DFT results

Within PET-MAD-S 1.6 (machine-learned potential), orthorhombic ordered Cs<sub>0.5</sub>Na<sub>0.5</sub>MgAs<sub>0.5</sub>P<sub>0.5</sub> (space group Imm2) is found to have a unit cell volume of 670.3 Å³, a number of atoms in the cell of 24 and a volume per atom of 27.93 Å³.

tetragonal GaAg<sub>2</sub>YS<sub>4</sub> (space group I-4) was studied in GGA-PBEsol, where its unit cell volume (Z = 2) equals 371.3 Å³.

Within GGA-PBEsol, tetragonal SrHfS<sub>3</sub> (strontium hafnium sulfide) (space group P4mm) is found to have a unit cell volume of 120.4 Å³ and a number of atoms in the cell of 5.

tetragonal In<sub>3</sub>NSb<sub>2</sub> (space group I-4m2) was studied in HSE06, where its unit cell volume (Z = 2) equals 325.4 Å³.

Within LDA, Bi2Se5 (space group C2/m) is found to have a unit cell volume (14 atoms) of 368.2 Å³ and a volume per atom of 26.30 Å³.

Within GGA-PBE, orthorhombic TaOTe (space group Pmn2<sub>1</sub>) is found to have a unit cell volume (Z = 2) of 110.2 Å³.

cubic SnNa<sub>2</sub>H<sub>6</sub> (space group Fm-3m) was studied in PET-OMat-S (machine-learned potential), where its unit cell volume (36 atoms) equals 450.1 Å³.

K3AuTe2 (space group C2/c) was studied in r²SCAN+rVV10, where its unit cell volume equals 909.8 Å³ and its number of formula units Z equals 4.

Within GGA-PBEsol, monoclinic ScYSi<sub>2</sub>O<sub>7</sub> (space group C2) is found to have a unit cell volume (22 atoms) of 266.8 Å³.

phi-In<sub>2</sub>Ag (space group I4/mcm) was studied in LDA, where its unit cell volume equals 254.5 Å³ and its number of formula units Z equals 4.

Within r²SCAN, hexagonal NiCaO<sub>3</sub> (space group P6<sub>3</sub>22) is found to have a unit cell volume (10 atoms) of 121.9 Å³ and a volume per atom of 12.19 Å³.

Within r²SCAN, Ag2CdZn3AlGaS8 (space group P1) is found to have a unit cell volume (16 atoms) of 338.7 Å³.

rhombohedral AlAu<sub>2</sub>NaF<sub>6</sub> (space group R-3) was studied in r²SCAN, where its unit cell volume (hexagonal axes, Z = 3) equals 382.9 Å³ and its volume per atom equals 12.76 Å³.

Within MACE-MPA-0 (machine-learned potential), PbTaAsO6 (space group P312) is found to have a unit cell volume (9 atoms) of 129.1 Å³.

half-Heusler PtTmSb was studied in LDA+U, where its unit cell volume (Z = 4) equals 270.7 Å³.

Within r²SCAN+U, monoclinic Ni<sub>16</sub>EuBa<sub>15</sub>O<sub>32</sub> (space group Pm) is found to have a unit cell volume (64 atoms) of 999.7 Å³ and a volume per atom of 15.62 Å³.

Within HSE06, rhombohedral NaNCO (space group R3m) is found to have a unit cell volume (hexagonal axes, 12 atoms) of 173.8 Å³.

hexagonal In<sub>2</sub>SrAs<sub>2</sub> (space group P6<sub>3</sub>/mmc) was studied in MS2, where its unit cell volume equals 282.3 Å³ and its number of atoms in the cell equals 10.

Within r²SCAN, MnCo5Al4 (space group R-3m) is found to have a unit cell volume (hexagonal axes) of 342.3 Å³, a number of atoms in the cell of 30 and a volume per atom of 11.41 Å³.

Within r²SCAN, cubic RhMn<sub>3</sub>N (space group Pm-3m) is found to have a unit cell volume (Z = 1) of 51.72 Å³.

diamond cubic silicon (space group Fd-3m) was studied in PET-OMAD-S (machine-learned potential), where its unit cell volume equals 160.4 Å³ and its number of atoms in the cell equals 8.

Within PET-OMAD-S (machine-learned potential), orthorhombic Al<sub>2</sub>Ga<sub>2</sub>N<sub>3</sub>P (space group Cmm2) is found to have a unit cell volume (Z = 2) of 207.6 Å³ and a volume per atom of 12.98 Å³.

B1 lithium bromide was studied in r²SCAN+rVV10, where its unit cell volume equals 160.9 Å³ and its number of atoms in the cell equals 8.

Within r²SCAN, monoclinic SnHgCu<sub>2</sub>S<sub>2</sub>Se<sub>2</sub> (space group C2) is found to have a unit cell volume (16 atoms) of 367.2 Å³.

Within r²SCAN+rVV10, rhombohedral YAgTe<sub>2</sub> (space group R3m) is found to have a unit cell volume (hexagonal axes, 12 atoms) of 424.6 Å³.

Within r²SCAN, monoclinic AgSr<sub>4</sub>N (space group P2<sub>1</sub>/c) is found to have a unit cell volume of 869.0 Å³ and a number of formula units Z of 4.

α-germanium was studied in LDA, where its unit cell volume equals 174.8 Å³ and its number of atoms in the cell equals 8.

Within RPBE, tetragonal AlGaCo<sub>2</sub> (space group P4/mmm) is found to have a unit cell volume of 48.28 Å³ and a number of formula units Z of 1.

Within r²SCAN, hexagonal AlOs<sub>3</sub>Hf<sub>9</sub>Si (space group P6<sub>3</sub>/mmc) is found to have a unit cell volume (Z = 2) of 534.0 Å³.

Within r²SCAN+rVV10, tetragonal AgTmTe2 is found to have a unit cell volume of 226.6 Å³ and a number of formula units Z of 2.

hexagonal Be<sub>4</sub>Zr<sub>2</sub>H<sub>3</sub> (space group P-6m2) was studied in GGA-PBE, where its unit cell volume (Z = 1) equals 82.62 Å³.

orthorhombic ZnPb<sub>3</sub>SeTe<sub>3</sub> (space group Amm2) was studied in PET-MAD-S 1.6 (machine-learned potential), where its unit cell volume (Z = 2) equals 537.4 Å³.